First-principles data

With r²SCAN, we obtain for Ti2Nb6Ru (C2/m, monoclinic) a Ti–Ru nearest-neighbor distance of 2.57 Å and a dNN(Nb–Nb) of 2.70 Å.
With r²SCAN, we obtain for LaPtGa3 (I-4m2, tetragonal) a dNN(Ga–Ga) of 2.52 Å, a Pt–Ga nearest-neighbor distance of 2.56 Å and a La–Ga nearest-neighbor distance of 3.29 Å.
Calculations on BaAgF5 (C2/c, monoclinic) with r²SCAN yield an Ag–F nearest-neighbor distance of 1.93 Å and a Ba–F nearest-neighbor distance of 2.67 Å.
With r2SCAN+rVV10, we obtain for Ba2PdAgSb2 (P-6m2) an Ag–Sb nearest-neighbor distance of 2.71 Å, a Pd–Sb nearest-neighbor distance of 2.71 Å and a Ba–Sb nearest-neighbor distance of 3.58 Å.
Calculations on La2Au3Sb (Fmmm, orthorhombic) with r²SCAN yield a dNN(Au–Au) of 2.74 Å, an Au–Sb nearest-neighbor distance of 2.76 Å and a La–Au nearest-neighbor distance of 3.27 Å.
With r²SCAN, we obtain for Na3Y2RhO6 (C2/m, monoclinic) a Rh–O nearest-neighbor distance of 2.13 Å, an Y–O nearest-neighbor distance of 2.26 Å and a Na–O nearest-neighbor distance of 2.36 Å.
Calculations on Zr3ZnIn (P21/m) with r²SCAN yield a Zr–Zn nearest-neighbor distance of 2.80 Å and a Zn–In nearest-neighbor distance of 2.85 Å.
With r2SCAN+rVV10, we obtain for CsKReS4 (P21/m, monoclinic) a Re–S nearest-neighbor distance of 2.17 Å, a K–S nearest-neighbor distance of 3.16 Å and a Cs–S nearest-neighbor distance of 3.51 Å.
With r2SCAN+rVV10, we obtain for BaAgP (P213, cubic) an Ag–P nearest-neighbor distance of 2.51 Å and a Ba–P nearest-neighbor distance of 3.20 Å.
Calculations on Ca3Ni2Ga3 (Cmcm) with r²SCAN yield a Ni–Ga nearest-neighbor distance of 2.39 Å, a Ca–Ga nearest-neighbor distance of 2.98 Å and a Ca–Ni nearest-neighbor distance of 3.07 Å.
With r²SCAN, we obtain for Ag2IrF6 (P42/mnm, tetragonal) an Ir–F nearest-neighbor distance of 1.93 Å and an Ag–F nearest-neighbor distance of 2.36 Å.
With r2SCAN+U, we obtain for barium manganese fluoride (Cmc21, orthorhombic) a Mn–F nearest-neighbor distance of 2.07 Å and a Ba–F nearest-neighbor distance of 2.60 Å.
With r²SCAN, we obtain for Mg2AgN (Cmcm, orthorhombic) a Mg–N nearest-neighbor distance of 2.09 Å and a dNN(Ag–Ag) of 2.70 Å.
Calculations on Ca6AuBi5 (Cmmm) with r2SCAN+rVV10 yield a Ca–Au nearest-neighbor distance of 3.24 Å and a Ca–Bi nearest-neighbor distance of 3.27 Å.
With r²SCAN, we obtain for Rh3SnBi2 (Cmcm, orthorhombic) a Rh–Sn nearest-neighbor distance of 2.69 Å and a Rh–Bi nearest-neighbor distance of 2.75 Å.
Calculations on SrScPO (Pmc21, orthorhombic) with r²SCAN yield a Sc–O nearest-neighbor distance of 2.00 Å, a Sc–P nearest-neighbor distance of 2.54 Å and a Sr–O nearest-neighbor distance of 2.55 Å.
Calculations on Mg2In5Ga2 (P-1, triclinic) with r²SCAN yield an In–Ga nearest-neighbor distance of 2.86 Å and a Mg–Ga nearest-neighbor distance of 2.87 Å.
With r²SCAN, we obtain for Cr4RhIr7 (P-1, triclinic) a Cr–Ir nearest-neighbor distance of 2.61 Å and a Cr–Rh nearest-neighbor distance of 2.64 Å.
Calculations on CaAg2Sb2 (Cmcm, orthorhombic) with r²SCAN yield an Ag–Sb nearest-neighbor distance of 2.80 Å, a dNN(Sb–Sb) of 3.12 Å and a Ca–Sb nearest-neighbor distance of 3.28 Å.
Calculations on Mg2MnTe3 (Cc) with r2SCAN+rVV10 yield a Mn–Te nearest-neighbor distance of 2.73 Å and a Mg–Te nearest-neighbor distance of 2.78 Å.
Calculations on tetragonal strontium titanium oxide (I4/mcm, tetragonal) with r²SCAN yield a Ti–O nearest-neighbor distance of 1.96 Å and a Sr–O nearest-neighbor distance of 2.67 Å.
Calculations on ferric bromide (R-3, rhombohedral) with r2SCAN+U+rVV10 yield a Fe–Br nearest-neighbor distance of 2.55 Å.
Calculations on BaMgPdSn2 (I-4m2, tetragonal) with r²SCAN yield a Mg–Sn nearest-neighbor distance of 2.80 Å, a Pd–Sn nearest-neighbor distance of 2.80 Å and a Ba–Sn nearest-neighbor distance of 3.65 Å.
Calculations on C6H13O3P (P21/m, monoclinic) with r2SCAN+rVV10 yield a H–O nearest-neighbor distance of 1.01 Å, a C–H nearest-neighbor distance of 1.09 Å and a P–O nearest-neighbor distance of 1.52 Å.
With r²SCAN, we obtain for Zr10RhSnSb4 (I422, tetragonal) a Rh–Sn nearest-neighbor distance of 2.79 Å, a dNN(Zr–Zr) of 2.79 Å, a Zr–Rh nearest-neighbor distance of 2.91 Å and a Zr–Sb nearest-neighbor distance of 2.93 Å.
With r²SCAN, we obtain for Mo2Rh9Pd (P4/mmm, tetragonal) a Mo–Rh nearest-neighbor distance of 2.61 Å, a dNN(Rh–Rh) of 2.67 Å and a Rh–Pd nearest-neighbor distance of 2.71 Å.
Calculations on Tl2SiS3 (C2/m, monoclinic) with r2SCAN+rVV10 yield a Si–S nearest-neighbor distance of 2.09 Å and a Tl–S nearest-neighbor distance of 3.00 Å.
Calculations on ScPdPt (P63/mmc, hexagonal) with r²SCAN yield a Sc–Pd nearest-neighbor distance of 2.61 Å and a dNN(Pt–Pt) of 2.77 Å.
Calculations on Ta7Mn6 (R-3m, rhombohedral) with r²SCAN yield a dNN(Mn–Mn) of 2.44 Å, a dNN(Ta–Ta) of 2.58 Å and a Ta–Mn nearest-neighbor distance of 2.60 Å.
With r²SCAN, we obtain for CaYPdAu (Amm2, orthorhombic) a Pd–Au nearest-neighbor distance of 2.88 Å, a Ca–Pd nearest-neighbor distance of 2.97 Å and an Y–Pd nearest-neighbor distance of 3.01 Å.
Calculations on ordered In0.5Ga0.5I (R-3m, rhombohedral) with r2SCAN+rVV10 yield a Ga–I nearest-neighbor distance of 3.27 Å and an In–I nearest-neighbor distance of 3.42 Å.
With r²SCAN, we obtain for Mg5InSn3 (P63/mcm, hexagonal) a Mg–Sn nearest-neighbor distance of 2.90 Å, a dNN(In–In) of 3.08 Å and a dNN(Mg–Mg) of 3.08 Å.